Calculated properties

[r²SCAN] IrS4V2 (space group C2/m): absolute value of the spin moment μ_S at the V site (SOC included) = 1.73 μ_B
[r²SCAN] Ga2MgMnPt4 (space group C2/m): absolute value of the spin moment μ_S at the Mn site (SOC included) = 4.00 μ_B, total spin mag. moment incl. SO coupling = 4.32 μB per formula unit
[r²SCAN] CeO20Pa9 (space group P-1): absolute value of the spin moment μ_S at the Ce site (SOC included) = 0.87 μ_B, total spin mag. moment incl. SO coupling = 3.09 μB per formula unit
[r2SCAN+U+rVV10] Rb3Mn2I8 (space group R-3m): absolute value of the spin moment μ_S at the Mn site (SOC included) = 4.39 μ_B, total spin mag. moment incl. SO coupling = 9.03 μB per formula unit
[r²SCAN] NbRu2Sn (space group I4/mmm): absolute value of the spin moment μ_S at the Ru site (SOC included) = 0.55 μ_B
[r2SCAN+U] Cl3NiTl (space group P63/mmc): absolute value of the spin moment μ_S at the Ni site (SOC included) = 1.66 μ_B
[r2SCAN+U] CuGe2O7Ra2 (space group P-421m): absolute value of the spin moment μ_S at the Cu site (SOC included) = 0.72 μ_B
[r²SCAN] Ce2NpN4 (space group Pbam): absolute value of the spin moment μ_S at the Ce site (SOC included) = 0.62 μ_B, absolute value of the spin moment μ_S at the Np site (SOC included) = 1.40 μ_B, total spin mag. moment incl. SO coupling = 2.85 μB per formula unit
[r²SCAN] TcPt3 (space group I4/mmm): absolute value of the spin moment μ_S at the Tc site (SOC included) = 1.09 μ_B
[r2SCAN+U] C4Co3O12Pb (space group R32): absolute value of the spin moment μ_S at the Co site (SOC included) = 2.63 μ_B, total spin mag. moment incl. SO coupling = 3.00 μB per formula unit
[r²SCAN] AmSi2O2N2 (space group P1): absolute value of the spin moment μ_S at the Am site (SOC included) = 6.02 μ_B, total spin mag. moment incl. SO coupling = 6.86 μB per formula unit
[r²SCAN] CrIr4 (space group I4/m): absolute value of the spin moment μ_S at the Cr site (SOC included) = 2.49 μ_B
[r²SCAN] Fe2IrNi5 (space group Pbam): absolute value of the spin moment μ_S at the Fe site (SOC included) = 3.19 μ_B, absolute value of the spin moment μ_S at the Ni site (SOC included) = 0.82 μ_B, absolute value of the spin moment μ_S at the Ir site (SOC included) = 0.60 μ_B, total spin mag. moment incl. SO coupling = 10.54 μB per formula unit
[r²SCAN] O8Pu2Sr (space group C2/m): absolute value of the spin moment μ_S at the Pu site (SOC included) = 0.88 μ_B
[r²SCAN] Ce2NpO6 (space group P-3m1): absolute value of the spin moment μ_S at the Np site (SOC included) = 2.46 μ_B, total spin mag. moment incl. SO coupling = 2.84 μB per formula unit
[r²SCAN] Pt6SbV (space group P4/mmm): absolute value of the spin moment μ_S at the V site (SOC included) = 1.75 μ_B, total spin mag. moment incl. SO coupling = 2.02 μB per formula unit